Computed values

Cu7Rh2 in #162 was studied in r²SCAN, where its unit cell volume equals 108.6 Å³ and its number of formula units Z equals 1.